DFT-r2SCAN predicts that orthorhombic antiperovskite Ca3GeO in Pnma (evaluated at temperature T = 300 K) has a frequency at which the normalised accumulated lattice thermal conductivity for 100 nm crystallites reaches 50% of 105 cm⁻¹ and a frequency at which the normalised accumulated lattice thermal conductivity for 100 nm crystallites reaches 90% of 307 cm⁻¹. r2SCAN+rVV10 predicts that chalcopyrite lithium aluminum ditelluride (evaluated at temperature T = 300 K) has a frequency at which the normalised accumulated lattice thermal conductivity for 100 nm crystallites reaches 50% of 50 cm⁻¹ and a frequency at which the normalised accumulated lattice thermal conductivity for 100 nm crystallites reaches 90% of 88 cm⁻¹. r2SCAN+U predicts that rhombohedral Sr3FeScO6 in R-3c (evaluated at temperature T = 300 K) has a frequency at which the normalised accumulated lattice thermal conductivity for 100 nm crystallites reaches 50% of 99 cm⁻¹ and a frequency at which the normalised accumulated lattice thermal conductivity for 100 nm crystallites reaches 90% of 335 cm⁻¹. DFT-r2SCAN predicts that monoclinic dysprosium orthoniobate (DyNbO4) in C2/c (evaluated at temperature T = 600 K) has a frequency at which the normalised accumulated lattice thermal conductivity for 100 nm crystallites reaches 50% of 83 cm⁻¹ and a frequency at which the normalised accumulated lattice thermal conductivity for 100 nm crystallites reaches 90% of 409 cm⁻¹. r2SCAN+U predicts that monoclinic CrNb2O6 in C2/c (evaluated at temperature T = 600 K) has a frequency at which the normalised accumulated lattice thermal conductivity for 100 nm crystallites reaches 50% of 78 cm⁻¹ and a frequency at which the normalised accumulated lattice thermal conductivity for 100 nm crystallites reaches 90% of 356 cm⁻¹. DFT-r2SCAN predicts that monoclinic strontium gallium tantalate (Sr2GaTaO6) in C2/m (evaluated at temperature T = 300 K) has a frequency at which the normalised accumulated lattice thermal conductivity for 100 nm crystallites reaches 50% of 145 cm⁻¹ and a frequency at which the normalised accumulated lattice thermal conductivity for 100 nm crystallites reaches 90% of 356 cm⁻¹. DFT-r2SCAN predicts that cubic Zr3Pd3Sb4 in I-43d (evaluated at temperature T = 300 K) has a frequency at which the normalised accumulated lattice thermal conductivity for 100 nm crystallites reaches 50% of 49 cm⁻¹ and a frequency at which the normalised accumulated lattice thermal conductivity for 100 nm crystallites reaches 90% of 139 cm⁻¹. DFT-r2SCAN gives HfSnO4 in I41md (at 300 K) a frequency at which the normalised accumulated lattice thermal conductivity for 100 nm crystallites reaches 50% of 110 cm⁻¹ and a frequency at which the normalised accumulated lattice thermal conductivity for 100 nm crystallites reaches 90% of 262 cm⁻¹. r2SCAN+rVV10 predicts that Cu2CdSnTe2S2 in Fmm2 (at 300 K) has a frequency at which the normalised accumulated lattice thermal conductivity for 100 nm crystallites reaches 50% of 37 cm⁻¹ and a frequency at which the normalised accumulated lattice thermal conductivity for 100 nm crystallites reaches 90% of 85 cm⁻¹. DFT-r2SCAN predicts that orthorhombic calcium selenite (CaSeO3) in Pnma (evaluated at temperature T = 600 K) has a frequency at which the normalised accumulated lattice thermal conductivity for 100 nm crystallites reaches 50% of 76 cm⁻¹ and a frequency at which the normalised accumulated lattice thermal conductivity for 100 nm crystallites reaches 90% of 206 cm⁻¹. r2SCAN+U gives monoclinic PbFeGe3O7(OH)2·H2O in P21/m (evaluated at temperature T = 300 K) a frequency at which the normalised accumulated lattice thermal conductivity for 100 nm crystallites reaches 50% of 60 cm⁻¹. r2SCAN+U+rVV10 gives monoclinic Mn2PdO6 in C2/m (evaluated at temperature T = 600 K) a frequency at which the normalised accumulated lattice thermal conductivity for 100 nm crystallites reaches 50% of 156 cm⁻¹ and a frequency at which the normalised accumulated lattice thermal conductivity for 100 nm crystallites reaches 90% of 301 cm⁻¹. DFT-r2SCAN gives orthorhombic zinc tellurite (ZnTeO3) in Pbca (evaluated at temperature T = 300 K) a frequency at which the normalised accumulated lattice thermal conductivity for 100 nm crystallites reaches 50% of 44 cm⁻¹ and a frequency at which the normalised accumulated lattice thermal conductivity for 100 nm crystallites reaches 90% of 166 cm⁻¹. r2SCAN+rVV10 predicts that AgMgInSe3 in Cm (at 300 K) has a frequency at which the normalised accumulated lattice thermal conductivity for 100 nm crystallites reaches 50% of 43 cm⁻¹ and a frequency at which the normalised accumulated lattice thermal conductivity for 100 nm crystallites reaches 90% of 104 cm⁻¹. r2SCAN+U gives NiAu2GaO6 in C2/c (at 600 K) a frequency at which the normalised accumulated lattice thermal conductivity for 100 nm crystallites reaches 50% of 73 cm⁻¹ and a frequency at which the normalised accumulated lattice thermal conductivity for 100 nm crystallites reaches 90% of 160 cm⁻¹. DFT-r2SCAN gives orthorhombic SrSi2B2O8 in Pnma (evaluated at temperature T = 600 K) a frequency at which the normalised accumulated lattice thermal conductivity for 100 nm crystallites reaches 50% of 85 cm⁻¹ and a frequency at which the normalised accumulated lattice thermal conductivity for 100 nm crystallites reaches 90% of 469 cm⁻¹. DFT-r2SCAN gives VPt in P4/mmm (at 600 K) a frequency at which the normalised accumulated lattice thermal conductivity for 100 nm crystallites reaches 50% of 112 cm⁻¹ and a frequency at which the normalised accumulated lattice thermal conductivity for 100 nm crystallites reaches 90% of 198 cm⁻¹. DFT-r2SCAN gives orthorhombic SrYCuS3 in Pnma (evaluated at temperature T = 300 K) a frequency at which the normalised accumulated lattice thermal conductivity for 100 nm crystallites reaches 50% of 67 cm⁻¹ and a frequency at which the normalised accumulated lattice thermal conductivity for 100 nm crystallites reaches 90% of 151 cm⁻¹. DFT-r2SCAN predicts that tetragonal Cu2MnGaSe4 in I-4 (evaluated at temperature T = 300 K) has a frequency at which the normalised accumulated lattice thermal conductivity for 100 nm crystallites reaches 50% of 49 cm⁻¹ and a frequency at which the normalised accumulated lattice thermal conductivity for 100 nm crystallites reaches 90% of 105 cm⁻¹. r2SCAN+rVV10 predicts that orthorhombic Rb2AgVS4 in Fddd (evaluated at temperature T = 300 K) has a frequency at which the normalised accumulated lattice thermal conductivity for 100 nm crystallites reaches 50% of 33 cm⁻¹ and a frequency at which the normalised accumulated lattice thermal conductivity for 100 nm crystallites reaches 90% of 101 cm⁻¹. DFT-r2SCAN predicts that YAM (yttrium aluminium monoclinic) (evaluated at temperature T = 300 K) has a frequency at which the normalised accumulated lattice thermal conductivity for 100 nm crystallites reaches 50% of 67 cm⁻¹ and a frequency at which the normalised accumulated lattice thermal conductivity for 100 nm crystallites reaches 90% of 291 cm⁻¹. DFT-r2SCAN predicts that CuCo4AlSe8 in F-43m (at 600 K) has a frequency at which the normalised accumulated lattice thermal conductivity for 100 nm crystallites reaches 50% of 62 cm⁻¹ and a frequency at which the normalised accumulated lattice thermal conductivity for 100 nm crystallites reaches 90% of 129 cm⁻¹. DFT-r2SCAN gives monoclinic CuBSeS in Cc (evaluated at temperature T = 300 K) a frequency at which the normalised accumulated lattice thermal conductivity for 100 nm crystallites reaches 50% of 66 cm⁻¹ and a frequency at which the normalised accumulated lattice thermal conductivity for 100 nm crystallites reaches 90% of 206 cm⁻¹. DFT-r2SCAN gives cubic PtSnSe in P213 (evaluated at temperature T = 300 K) a frequency at which the normalised accumulated lattice thermal conductivity for 100 nm crystallites reaches 50% of 56 cm⁻¹ and a frequency at which the normalised accumulated lattice thermal conductivity for 100 nm crystallites reaches 90% of 106 cm⁻¹. r2SCAN+rVV10 gives tetragonal thallium indium telluride in I4/mcm (evaluated at temperature T = 300 K) a frequency at which the normalised accumulated lattice thermal conductivity for 100 nm crystallites reaches 50% of 46 cm⁻¹ and a frequency at which the normalised accumulated lattice thermal conductivity for 100 nm crystallites reaches 90% of 160 cm⁻¹. r2SCAN+rVV10 predicts that monoclinic PtGeSe4 in C2/m (evaluated at temperature T = 600 K) has a frequency at which the normalised accumulated lattice thermal conductivity for 100 nm crystallites reaches 50% of 67 cm⁻¹ and a frequency at which the normalised accumulated lattice thermal conductivity for 100 nm crystallites reaches 90% of 127 cm⁻¹. r2SCAN+rVV10 gives Zn3In2Te6 in R3 (at 600 K) a frequency at which the normalised accumulated lattice thermal conductivity for 100 nm crystallites reaches 50% of 32 cm⁻¹ and a frequency at which the normalised accumulated lattice thermal conductivity for 100 nm crystallites reaches 90% of 58 cm⁻¹. DFT-r2SCAN gives triclinic AgV2O6 in P-1 (evaluated at temperature T = 600 K) a frequency at which the normalised accumulated lattice thermal conductivity for 100 nm crystallites reaches 50% of 104 cm⁻¹ and a frequency at which the normalised accumulated lattice thermal conductivity for 100 nm crystallites reaches 90% of 478 cm⁻¹. r2SCAN+rVV10 predicts that CuHgInTe3 in Cm (at 300 K) has a frequency at which the normalised accumulated lattice thermal conductivity for 100 nm crystallites reaches 50% of 34 cm⁻¹ and a frequency at which the normalised accumulated lattice thermal conductivity for 100 nm crystallites reaches 90% of 77 cm⁻¹. r2SCAN+U predicts that tetragonal vanadium difluoride (VF2) in P42/mnm (evaluated at temperature T = 300 K) has a frequency at which the normalised accumulated lattice thermal conductivity for 100 nm crystallites reaches 50% of 118 cm⁻¹ and a frequency at which the normalised accumulated lattice thermal conductivity for 100 nm crystallites reaches 90% of 228 cm⁻¹. DFT-r2SCAN predicts that La3Si2O8Cl in C2/c (at 600 K) has a frequency at which the normalised accumulated lattice thermal conductivity for 100 nm crystallites reaches 50% of 77 cm⁻¹ and a frequency at which the normalised accumulated lattice thermal conductivity for 100 nm crystallites reaches 90% of 550 cm⁻¹. DFT-r2SCAN gives DyOF in R-3m (at 600 K) a frequency at which the normalised accumulated lattice thermal conductivity for 100 nm crystallites reaches 50% of 85 cm⁻¹ and a frequency at which the normalised accumulated lattice thermal conductivity for 100 nm crystallites reaches 90% of 260 cm⁻¹.